| crystal | symmetry | functional | result |
|---|---|---|---|
| La5PSb4 | P-3m1 | r2SCAN+rVV10 | volume of the unit cell (60 atoms) 1997 Å³; volume per atom 33.28 Å³ |
| AuCa6Cu2 | P-31m | PBEsol | volume of the unit cell (Z = 1) 285.4 Å³; volume per atom 31.72 Å³ |
| lithium metaborate (LiBO2) | Pna21 | r2SCAN | volume of the unit cell (16 atoms) 114.7 Å³ |
| monoclinic germanium phosphide | C2/m | rVV10 | volume of the unit cell 529.2 Å³; number of atoms in the cell 24 |
| BaNiSe2 | R-3m | PBEsol | volume of the unit cell (hexagonal axes) 281.9 Å³; number of atoms in the cell 12 |
| BiIn2Sc5 | I4/mcm | r2SCAN | volume of the unit cell 762.6 Å³; number of atoms in the cell 32 |
| Au4Sc3Zr | I4mm | r2SCAN | volume of the unit cell (16 atoms) 323.1 Å³ |
| BaO3Ta | Pm-3m | WC | volume of the unit cell (5 atoms) 67.49 Å³; volume per atom 13.50 Å³ |
| Mo13Nb2Ta | P4/mmm | HSE06 | volume of the unit cell (Z = 1) 252.2 Å³; volume per atom 15.76 Å³ |
| C12H10S2 | P21/c | r2SCAN+D4 | volume of the unit cell 535.3 Å³; number of formula units Z 2 |
| Ba2Cd2OSb2 | I4/mmm | N12 | volume of the unit cell (14 atoms) 397.5 Å³ |
| Al2GaIn5N4Sb4 | Pm | PET-MAD-S 1.6 (machine-learned potential) | volume of the unit cell 355.2 Å³; number of formula units Z 1; volume per atom 22.20 Å³ |
| PZT 50/50 (Pb2ZrTiO6) | Amm2 | PBE+U | volume of the unit cell 279.6 Å³; number of atoms in the cell 20 |
| CoCu4Pt3 | C2 | r2SCAN | volume of the unit cell 209.3 Å³; number of atoms in the cell 16 |
| BaC2Cl2N2S2Sn | Pm | PBEsol | volume of the unit cell 213.1 Å³; number of atoms in the cell 10 |
| Al2Au2In | P63/mmc | r2SCAN | volume of the unit cell (Z = 2) 197.7 Å³; volume per atom 19.77 Å³ |
| HfZrSe3Te | P3m1 | rVV10 | volume of the unit cell 163.4 Å³; number of formula units Z 1; volume per atom 27.24 Å³ |
| N7Ti6Zr | R-3m | PBE | volume of the unit cell (hexagonal axes, Z = 3) 417.6 Å³; volume per atom 9.943 Å³ |
| Y7Co4InGe12 | P4/m | r2SCAN | volume of the unit cell 447.1 Å³; number of formula units Z 1 |
| FeGe3Ni2 | Pnma | r2SCAN | volume of the unit cell (24 atoms) 322.3 Å³; volume per atom 13.43 Å³ |
| GeMn6Pb | P-6m2 | SevenNet-0 (machine-learned potential) | volume of the unit cell (8 atoms) 109.8 Å³ |
| Al8Fe7 | C2221 | r2SCAN | volume of the unit cell (60 atoms) 799.2 Å³; volume per atom 13.32 Å³ |
| Li2NbSe2 | P-4m2 | r2SCAN | volume of the unit cell 102.3 Å³; number of formula units Z 1; volume per atom 20.47 Å³ |
| AgGaSSe | I212121 | PBEsol | volume of the unit cell (16 atoms) 359.9 Å³; volume per atom 22.50 Å³ |
| HfSnW2 | P21/m | PBEsol | volume of the unit cell (Z = 2) 146.6 Å³ |
| silver iodate (AgIO3) | Pca21 | optB86b-vdW | volume of the unit cell 610.0 Å³; number of formula units Z 8 |
| MgNi2 | P63/mmc | r2SCAN | volume of the unit cell 154.0 Å³; number of formula units Z 4 |
| O6SnSr2Ti | Fm-3m | PBEsol | volume of the unit cell (40 atoms) 504.5 Å³ |
| BaCa2OP2Sr | I4mm | PBEsol | volume of the unit cell 334.7 Å³; number of atoms in the cell 14 |
| IrNb | P4/mmm | PBE | volume of the unit cell (2 atoms) 32.19 Å³ |
| Co3Mn4Ni | I4/mmm | MACE-MPA-0 (machine-learned potential) | volume of the unit cell 193.4 Å³; number of formula units Z 2 |
| 1T-tantalum disulfide | P-3m1 | r2SCAN+D3(BJ) | volume of the unit cell (3 atoms) 57.97 Å³; volume per atom 19.32 Å³ |